With r2SCAN+rVV10 with HSE06 band edges, we obtain for hexagonal GaN (10-10)/monoclinic Te2O5 (001) a barrier height for holes going from GaN to Te2O5 of 1.13 eV and a barrier height for electrons going from Te2O5 to GaN of 0.997 eV.
With r2SCAN+U, we obtain for a random alloy of Mg0.625Ni0.375TiO3 in No. 148 a volume per atom of 10.2 Å³ per atom.
Calculations on Ag2Pd2SnSb in P4mm with DFT-PBEsol yield an enthalpy of formation of -0.23 eV/atom.
Calculations on Ba2Al2Si3 in No. 12 with DFT-r2SCAN yield an unscreened Drude plasma energy of 1.79 eV, a smallest principal value of unscreened ħω_p of 1.08 eV, an energy of the lowest plasmon mode of 11.88 eV, a solar absorptance αs (opaque) of 58 %, a visible light transmittance of a 10 nm film of 31 % and a spectral width of the indefinite-permittivity range of 0.00 eV.
With DFT-r2SCAN, we obtain for ZrZnGe in Pnma a Ge 4p electron count per atom (filled states) of 3.5 and a normalized first moment of the occupied Ge 4p projected density of states about EF of -3.81 eV.
With DFT-r2SCAN, we obtain for InSbO4 in No. 63 (at the lattice parameters of InAsO4) a min. optical phonon freq. at Γ (imag. as negative) of 94.32 cm⁻¹.
With DFT-HSE06, we obtain for a N-on-Te substitution (NTe) in CdAlSbTe in No. 160 a (0/1-) CTL above the VBM of 0.05 eV and a (0/1-) CTL below the CBM of 1.73 eV.
With r2SCAN + spin-orbit coupling, we obtain for holes in Al2O3 in No. 12 a thermopower at 600 K for a doping level of 1e+18 cm⁻³ of 777 uV/K, a thermopower at 600 K for a doping level of 1e+19 cm⁻³ of 578 uV/K, a thermopower at 600 K for a doping level of 1e+20 cm⁻³ of 380 uV/K and a thermopower at 600 K for a doping level of 1e+21 cm⁻³ of 176 uV/K.
With DFT-PBEsol, we obtain for NiNb2O6 in No. 60 an enthalpy of formation of -2.27 eV/atom.
With DFT-r2SCAN, we obtain for Ag2Au6Ga in No. 71 a color coordinate L* of 87, a redness (a*) of 0.00, a CIE 1976 b* coordinate of 10 and a C* (CIELAB color) of 10.
Calculations on SrCaNiF6 in No. 163 with r2SCAN+U yield a shear modulus of elasticity of 24.9 GPa, a Young's modulus of elasticity of 66.5 GPa, a Poisson's ratio σ of 0.33, a density of 3.62 g/cm³, a bulk modulus under hydrostatic loading of 64.3 GPa and a universal anisotropic index of 1.4.
With DFT-r2SCAN, we obtain for V5CrFe2 in No. 139 a volume per atom of 12.7 Å³ per atom.